First-principles data

| Formula | Symmetry | Functional | Result |
|---|---|---|---|
| CaMn2Si2C | P4/mmm | r2SCAN with spin–orbit coupling | orbital moments (spins along a, C) 0.000 μB |
| tetragonal SrCrIn5 | No. 123 | r2SCAN with spin–orbit coupling | orbital moments (spins along c, Cr) -0.041 μB; orbital moments (spins along a, Cr) -0.034 μB |
| hexagonal Ti3MnNi2Ga3 | No. 189 | r2SCAN with spin–orbit coupling | orbital moments (spins along c, Ni) 0.001 μB |
| L12 Mn3Ir | No. 221 | r2SCAN with spin–orbit coupling | orbital moments (spins along a, Mn) 0.027 μB |
| rhombohedral MnMoF6 | No. 148 | r2SCAN with spin–orbit coupling | orbital moments (spins along c, Mo) -0.061 μB; orbital moments (spins along a, Mo) -0.129 μB |
| orthorhombic Ni2IrCu | No. 65 | r2SCAN with spin–orbit coupling | orbital moments (spins along b, Ni) 0.044 μB; orbital moments (spins along b, Cu) 0.000 μB; orbital moments (spins along a, Ni) 0.032 μB; orbital moments (spins along a, Cu) 0.003 μB |
| VNiAu | I4mm | r2SCAN with spin–orbit coupling | orbital moments (spins along c, V) 0.021 μB |
| CaFeIr | Imma | r2SCAN with spin–orbit coupling | orbital moments (spins along a, Fe) 0.079 μB |
| tetragonal perovskite potassium chromium trifluoride | - | r2SCAN with spin–orbit coupling | orbital moments (spins along c, Cr) -0.014 μB; orbital moments (spins along a, Cr) -0.022 μB |
| cubic Nb6VGa | No. 200 | r2SCAN with spin–orbit coupling | orbital moments (spins along a, V) -0.039 μB |
| L10 CoNi | P4/mmm | r2SCAN with spin–orbit coupling | orbital moments (spins along c, Co) 0.073 μB; orbital moments (spins along c, Ni) 0.044 μB; orbital moments (spins along a, Co) 0.067 μB; orbital moments (spins along a, Ni) 0.037 μB |
| trigonal TlCrTe2 | No. 164 | r2SCAN with spin–orbit coupling | orbital moments (spins along a, Tl) 0.001 μB |
| tetragonal VCo9Al2 | No. 123 | r2SCAN with spin–orbit coupling | orbital moments (spins along a, V) -0.015 μB |
| tetragonal Sc2FePd | No. 123 | r2SCAN with spin–orbit coupling | orbital moments (spins along c, Sc) -0.002 μB; orbital moments (spins along c, Fe) 0.051 μB; orbital moments (spins along c, Pd) 0.000 μB; orbital moments (spins along a, Sc) -0.002 μB; orbital moments (spins along a, Pd) 0.007 μB |
| tetragonal ZrTaCo2Ir2Zn2 | No. 115 | r2SCAN with spin–orbit coupling | orbital moments (spins along a, Co) 0.046 μB |
| trigonal Mg3NbCo8 | No. 156 | r2SCAN with spin–orbit coupling | orbital moments (spins along c, Nb) -0.014 μB; orbital moments (spins along a, Nb) -0.009 μB |
| MnCo2Ru | P4/mmm | r2SCAN with spin–orbit coupling | orbital moments (spins along c, Co) 0.074 μB; orbital moments (spins along a, Co) 0.078 μB |
| tetragonal YMnCoGe2 | No. 119 | r2SCAN with spin–orbit coupling | orbital moments (spins along c, Co) 0.063 μB |
| monoclinic Sr2La2Cr3MoO12 | No. 12 | r2SCAN with spin–orbit coupling | orbital moments (spins along [0.72 0 1], Mo) -0.078 μB; orbital moments (spins along b, Mo) -0.051 μB |
| cubic LiGdPdSn | No. 216 | r2SCAN with spin–orbit coupling | orbital moments (spins along [1 −1 1], Pd) 0.006 μB; orbital moments (spins along [110], Pd) 0.001 μB |
| KGdTe2 | R-3m | r2SCAN with spin–orbit coupling | orbital moments (spins along [124], Gd) 0.021 μB; orbital moments (spins along a, Gd) 0.019 μB |
| orthorhombic Ni14RhPt | No. 38 | r2SCAN with spin–orbit coupling | orbital moments (spins along a, Pt) 0.046 μB; orbital moments (spins along c, Pt) 0.064 μB |
| hexagonal LiAcCrH6 | No. 187 | r2SCAN with spin–orbit coupling | orbital moments (spins along a, Cr) -0.021 μB |
| tetragonal TiCo2Ga5 | No. 139 | r2SCAN with spin–orbit coupling | orbital moments (spins along c, Ti) 0.000 μB; orbital moments (spins along a, Ti) -0.003 μB |